{"formula": "ScGe on AlP(110)", "xc": "r2SCAN", "interface energy [J/m²]": -0.38}